DFT results

amorphous Sc0.8Si0.2O1.16N0.29 on GaN was studied in r²SCAN with hybrid band edges (remark: a learned potential made the glass), where its hole barrier from GaN into Sc0.8Si0.2O1.16N0.29 equals -0.215 eV. Within r²SCAN with HSE06 band edges, a largely disordered CdMg gate electrode on a-ZrO2, with 7 O/nm² at the interface (remark: a learned potential made the glass; doubtful) is found to have a hole barrier height of 3.842 eV. Within r²SCAN with hybrid band edges, the a-Ta0.9Nb0.1O2.5/GaN insulator-semiconductor interface (remark: a learned potential made the glass) is found to have a hole barrier from GaN into Ta0.9Nb0.1O2.5 of 1.26 eV. a film of Y3Au2 on InAlAs2(001) was studied in r²SCAN with HSE06 band edges (remark: this method failed its lab check), where its hole barrier height equals 1.15 eV. the a-Ga0.8Sn0.2O1.6/GaN insulator-semiconductor interface was studied in r²SCAN with hybrid band edges (remark: a learned potential made the glass), where its hole barrier from GaN into Ga0.8Sn0.2O1.6 equals 1.052 eV. Within r²SCAN with HSE06 band edges, an AlNb gate electrode on a-HfO2 (remark: a learned potential made the glass; doubtful) is found to have a hole barrier height of 4.227 eV. Within r²SCAN with HSE06 band edges, a Ba3Nb gate electrode on a-ZrO2 (remark: a learned potential made the glass; doubtful) is found to have a hole barrier height of 4.416 eV. a Pt3Mg gate electrode on a-ZrO2 was studied in r²SCAN with HSE06 band edges (remark: a learned potential made the glass; doubtful), where its hole barrier height equals 3.27 eV.